Formula  Symmetry  Case  Method  Remark  Result
GaAlF6  R-3  (11-20) surface, ending in 2 F over F, from the bulk band edges  DFT-HSE06  -  surface electron affinity 4.81 eV
Bi2Sb2Ga2Te9  C2/m  sheet, 2-layer  r2SCAN+SOC  -  surface electron affinity 4.69 eV
MgP2O6  C2/c  (110) surface, ending in O over MgO, from the bulk band edges  DFT-r2SCAN  -  surface electron affinity 1.16 eV
ZrSeHI  -  sheet, two layers, parallel, Se over Zr  vdW-DF-cx  doubtful  electron affinity 2.67 eV
KYO2  R-3m  (10-14) surface, ending in O over KY, from the bulk band edges  DFT-r2SCAN  -  surface electron affinity -0.21 eV
Tl6SCl4(001) surface  P4/mnc  terminated by a half-occupied layer of Cl over Tl, from the bulk band edges  r2SCAN+rVV10  -  surface electron affinity 3.56 eV
Nb15MoO40F(10-1) surface  C2  terminated by O over Nb (out of NbO), O, O (out of NbO), Nb (out of NbO), O, O (out of NbO), O, Nb (out of NbO), O, O (out of NbO), O and Nb, from the bulk band edges  DFT-r2SCAN  -  surface electron affinity 4.29 eV
Cu2InO4  I41/a  (110) surface, ending in O over 2 Cu, from the bulk band edges  DFT-HSE06  -  surface electron affinity 5.77 eV
SrCa5Se6(010) surface  C2/m  film thickness 12.6 Å  r2SCAN+D3(BJ)  -  surface electron affinity 2.46 eV
thallium(III) oxychloride  -  Br_Cl center in a sheet, 1 in every 8 substituted  DFT-r2SCAN  doubtful  electron affinity 6.31 eV
ruthenium diselenide(100) surface  Pa-3  terminated by Se over Ru, from the bulk band edges  DFT-HSE06  -  surface electron affinity 4.58 eV
Rb4SSe  R-3m  (11-20) surface, 5.5 Å film  PBEsol+D3  -  surface electron affinity 1.59 eV
anhydrous magnesium chloride  -  sheet, both in-plane lattice constants changed by +1%  DFT-HSE06  -  electron affinity 1.83 eV
KAgSe  P4/nmm  (100) surface, 8.9 Å film  TM  -  surface electron affinity 2.79 eV
GaCrNbO6(100) surface  P42nm  terminated by 3 O over GaCrNb, from the bulk band edges  DFT-HSE06  -  surface electron affinity 6.52 eV
SrNdCuS3(001) surface  Pnma  terminated by Sr over S, from the bulk band edges  DFT-HSE06  4f levels left out  surface electron affinity 1.57 eV
C40 chromium disilicide(10-10) surface  P6222  terminated by Cr over 2 Si, from the bulk band edges  DFT-r2SCAN  -  surface electron affinity 3.22 eV
C22H24CuN4O4(111) surface  P-1  terminated by H over a half-occupied layer of H, a half-occupied layer of H and NH, from the bulk band edges  r2SCAN+rVV10  -  surface electron affinity 2.74 eV
TaRhSn(100) surface  F-43m  terminated by a half-occupied layer of Rh over TaSn, from the bulk band edges  DFT-r2SCAN  -  surface electron affinity 3.63 eV
NaBi2NbO6  P21/c  (010) surface, 9.1 Å film  GAM  -  surface electron affinity 3.18 eV
Mg6Bi2PN  Fm-3m  (111) surface, ending in half a plane of P over Bi, from the bulk band edges  DFT-HSE06  -  surface electron affinity 4.62 eV
cubic K2Sn2O3(110) surface  -  terminated by a half-occupied layer of O over O and K2Sn2, from the bulk band edges  DFT-r2SCAN  -  surface electron affinity 2.23 eV
ordered Mg0.2Cd0.8S(11-20) surface  R3m  terminated by MgCd4S5 over MgCd4S5, from the bulk band edges  r2SCAN+rVV10  -  surface electron affinity 4.43 eV
orthorhombic yttrium indate(121) surface  -  terminated by O over 2 O, from the bulk band edges  DFT-HSE06  -  surface electron affinity 3.09 eV
full-Heusler Fe2TiSi(110) surface  -  terminated by Fe2TiSi over Fe2TiSi, from the bulk band edges  DFT-HSE06  -  surface electron affinity 2.74 eV
AgMg2InTe4(001) surface  I-42m  terminated by a half-occupied layer of Mg over 2 Te, from the bulk band edges  r2SCAN+rVV10  -  surface electron affinity 4.76 eV
LaEr3S6(30-1) surface  P21/m  terminated by 2 S over S, from the bulk band edges  DFT-r2SCAN  4f levels left out  surface electron affinity 4.92 eV
clinopyroxene CaFeGe2O6(001) surface  -  film thickness 10.4 Å  DFT-HSE06  doubtful: this k-mesh is coarse for a metal  surface electron affinity 2.63 eV
HfAuN  R-3m  (11-20) surface, 10.5 Å film  DFT-r2SCAN  -  surface electron affinity 3.80 eV
KNa2Sb  -  (110) film, about 8 Å thick  DFT-r2SCAN  -  electron affinity 2.80 eV
Ag2Al2Se3S  C2  (110) surface, ending in Se over Al, from the bulk band edges  DFT-r2SCAN  -  surface electron affinity 4.22 eV
Ag2Te4O11(010) surface  P-1  terminated by a half-occupied layer of O over a half-occupied layer of O and O, from the bulk band edges  DFT-r2SCAN  -  surface electron affinity 5.57 eV